DFT results

With r2SCAN+rVV10, we obtain for C20H32CdN4O6S2 (space group P-1) a 11 component of the elastic stiffness tensor in Voigt notation of 35.2 GPa, a 12 component of the elastic stiffness tensor in Voigt notation of 12.1 GPa, a 13 component of the elastic stiffness tensor in Voigt notation of 9.2 GPa, a 22 component of the elastic stiffness tensor in Voigt notation of 21.9 GPa, a 23 component of the elastic stiffness tensor in Voigt notation of 15.6 GPa and a 33 component of the elastic stiffness tensor in Voigt notation of 27.0 GPa.
Calculations on Pd8Au2Te (space group C2/m) with r2SCAN meta-GGA yield a 46 component of the elastic stiffness tensor in Voigt notation of -5.8 GPa.
With r2SCAN meta-GGA, we obtain for Cu3Zn2Al (space group Cmmm) a 44 component of the elastic stiffness tensor in Voigt notation of 109 GPa, a 55 component of the elastic stiffness tensor in Voigt notation of 110 GPa and a 66 component of the elastic stiffness tensor in Voigt notation of 21.2 GPa.
With r2SCAN meta-GGA, we obtain for Ag2BeSnS4 (space group I-4) a 16 component of the elastic stiffness tensor in Voigt notation of -0.4 GPa.
With r2SCAN meta-GGA, we obtain for Sr2AlIrO6 (space group Fm-3m) a 11 component of the elastic stiffness tensor in Voigt notation of 316 GPa, a 12 component of the elastic stiffness tensor in Voigt notation of 126 GPa and a 44 component of the elastic stiffness tensor in Voigt notation of 106 GPa.
Calculations on Ag5Hg4P8Cl5 (space group C2/m) with r2SCAN meta-GGA yield a 46 component of the elastic stiffness tensor in Voigt notation of 1.5 GPa.
Calculations on Sr2SnF8 (space group C2/m) with r2SCAN meta-GGA yield a 46 component of the elastic stiffness tensor in Voigt notation of 9.8 GPa.
With r2SCAN+rVV10, we obtain for C10H16Br6In2P2 (space group Pm) a 46 component of the elastic stiffness tensor in Voigt notation of 0.3 GPa.
With r2SCAN meta-GGA, we obtain for Cd2OS (space group Cm) a 44 component of the elastic stiffness tensor in Voigt notation of 18.5 GPa, a 55 component of the elastic stiffness tensor in Voigt notation of 17.8 GPa, a 66 component of the elastic stiffness tensor in Voigt notation of 13.4 GPa, a 15 component of the elastic stiffness tensor in Voigt notation of 0.0 GPa, a 25 component of the elastic stiffness tensor in Voigt notation of 5.3 GPa and a 35 component of the elastic stiffness tensor in Voigt notation of -14.3 GPa.
With r2SCAN meta-GGA, we obtain for HfS2 (space group P21/m) a 44 component of the elastic stiffness tensor in Voigt notation of 39.9 GPa, a 55 component of the elastic stiffness tensor in Voigt notation of 39.1 GPa, a 66 component of the elastic stiffness tensor in Voigt notation of 55.9 GPa, a 15 component of the elastic stiffness tensor in Voigt notation of -8.4 GPa, a 25 component of the elastic stiffness tensor in Voigt notation of 2.4 GPa and a 35 component of the elastic stiffness tensor in Voigt notation of -16.5 GPa.
With r2SCAN+U and HSE06, we obtain for MgFe2PdO6 (space group R3) a 11 component of the elastic stiffness tensor in Voigt notation of 326 GPa, a 12 component of the elastic stiffness tensor in Voigt notation of 152 GPa, a 13 component of the elastic stiffness tensor in Voigt notation of 142 GPa, a 33 component of the elastic stiffness tensor in Voigt notation of 289 GPa, a 44 component of the elastic stiffness tensor in Voigt notation of 99.0 GPa and a 14 component of the elastic stiffness tensor in Voigt notation of 2.2 GPa.
With r2SCAN+rVV10, we obtain for BaCaMgP2 (space group Cmc21) a 44 component of the elastic stiffness tensor in Voigt notation of 28.1 GPa, a 55 component of the elastic stiffness tensor in Voigt notation of 36.5 GPa and a 66 component of the elastic stiffness tensor in Voigt notation of 45.4 GPa.
With r2SCAN meta-GGA, we obtain for Ca3YAl8 (space group R3m) a 11 component of the elastic stiffness tensor in Voigt notation of 134 GPa, a 12 component of the elastic stiffness tensor in Voigt notation of 32.4 GPa, a 13 component of the elastic stiffness tensor in Voigt notation of 33.3 GPa, a 33 component of the elastic stiffness tensor in Voigt notation of 133 GPa, a 44 component of the elastic stiffness tensor in Voigt notation of 51.7 GPa and a 14 component of the elastic stiffness tensor in Voigt notation of 2.0 GPa.
With r2SCAN meta-GGA, we obtain for Ti2AuSn (space group P4/mmm) a 11 component of the elastic stiffness tensor in Voigt notation of 184 GPa, a 12 component of the elastic stiffness tensor in Voigt notation of 111 GPa, a 13 component of the elastic stiffness tensor in Voigt notation of 90.4 GPa, a 33 component of the elastic stiffness tensor in Voigt notation of 205 GPa, a 44 component of the elastic stiffness tensor in Voigt notation of 79.3 GPa and a 66 component of the elastic stiffness tensor in Voigt notation of 89.8 GPa.
Calculations on CsMnGa2(PO4)3·2H2O (space group C2/c) with r2SCAN+U yield a 44 component of the elastic stiffness tensor in Voigt notation of 32.3 GPa, a 55 component of the elastic stiffness tensor in Voigt notation of 43.3 GPa, a 66 component of the elastic stiffness tensor in Voigt notation of 28.5 GPa, a 15 component of the elastic stiffness tensor in Voigt notation of -23.0 GPa, a 25 component of the elastic stiffness tensor in Voigt notation of 2.5 GPa and a 35 component of the elastic stiffness tensor in Voigt notation of -7.3 GPa.
Calculations on Y2FeCoSi2 (space group P-4m2) with r2SCAN meta-GGA yield a 11 component of the elastic stiffness tensor in Voigt notation of 195 GPa, a 12 component of the elastic stiffness tensor in Voigt notation of 27.1 GPa, a 13 component of the elastic stiffness tensor in Voigt notation of 62.0 GPa, a 33 component of the elastic stiffness tensor in Voigt notation of 133 GPa, a 44 component of the elastic stiffness tensor in Voigt notation of 61.2 GPa and a 66 component of the elastic stiffness tensor in Voigt notation of 103 GPa.